## (201) orthorhombic antimony sulfide surface, outermost layer S, subsurface 2 Sb, from the bulk band edges
HSE06 hybrid DFT results
CBM depth below vacuum: 3.9 eV